Simulation summary

Ge3Ho3Ru2 in #63 by r2SCAN -> resistivity times mean free path along worst axis 47.0 ×10⁻¹⁶ Ω m²
H4MgNa2 in #142 by r2SCAN -> electron density of states mass 1.7 m_e, effective density of conduction states at 300 K 5.7e+19 per cm³, distance to the next conduction band 0.00 eV, hole mass 1.1 m_e, hole density of states mass 2.9 m_e, effective density of valence states at 300 K 1.3e+20 per cm³
Zr2Ge in I4/mcm by r2SCAN -> lattice constant a 6.674 Å, lattice constant c 5.398 Å, density 7.046 g/cm³, mean distance to the nearest neighbour 2.806 Å, mean distance from Ge to its 10 nearest neighbours 2.828 Å
Al4CaSe7 in #31 by r²SCAN+rVV10 -> mean Bader basin volume (Ca) 17.0 Å³, mean Bader basin volume (Al) 6.2 Å³, mean Bader basin volume (Se) 39.2 Å³
L-SbOF in Pnma, interstitial F, in the growth that favours it most by r²SCAN+rVV10 with HSE06 band edges -> formation energy with Fermi level at valence band top (charge -1) 2.53 eV
CrGaNiO4 in #91 by r²SCAN+U and HSE06 -> largest shear thickness coupling k2 0.0 %, largest clamped film e31f 0.01 C/m², largest harvesting figure 0 GPa
ordered SrSe0.75S0.25 in #166, selenium-site vacancy, Wyckoff position 6c at (0, 0, 0.25) by r²SCAN+rVV10 with HSE06 band edges (remark: further charges may be stable) -> zero phonon line (electron capture at charge +2) 1.73 eV, relaxation energy (electron capture at charge +2) 0.50 eV, mean phonon energy (electron capture at charge +2) 19 meV, lower bound on the Huang Rhys factor (electron capture at charge +2) 26.2, classical barrier to nonradiative capture (electron capture at charge +2) 0.76 eV, emission peak if radiative (electron capture at charge +2) 1.23 eV
CrTe4TiV in #8 by r2SCAN -> states at the Fermi level per eV per atom of its element (Cr 3d) 0.27, states at the Fermi level per eV per atom of its element (Ti 3d) 0.87, states at the Fermi level per eV per atom of its element (V 3d) 0.24, states at the Fermi level per eV per atom of its element (Te 5s) 0.008, states at the Fermi level per eV per atom of its element (Te 5p) 0.073
C13H11NO5 in #2 by r²SCAN+rVV10 -> theoretical band gap 2.24 eV
BaLa2O5Zn in #140 by r2SCAN -> theoretical least direct gap 3.89 eV
ordered Ga1.5Al0.5O3 in #148, gallium self-interstitial by DD-RSH-CAM -> transition level above valence band (+3/+1) 5.94 eV, transition level below conduction band (+3/+1) 0.82 eV
NaAlTe2 in C2 by r2SCAN -> shear modulus 4 GPa, Young's modulus 10 GPa
AuSbTeO6 in P-31c by r2SCAN -> colour CIELAB (L*) 44, colour CIELAB (a*) -2, colour CIELAB (b*) 8, colour CIELAB (C*) 8
CrThN2 in Pmmn by r2SCAN -> density 9.85 g/cm³, energy above competing phases 114 meV/atom, cohesive energy 6.06 eV/atom, states at Fermi level 0.13 per eV per atom
F6MoNaRb2 in #225 by r²SCAN+U and HSE06 -> static permittivity 6.3
B3CoCr3 in #63 by r²SCAN with spin–orbit coupling -> magnetic anisotropy constant 0.30 MJ/m³, magnetic anisotropy energy 0.038 meV per magnetic atom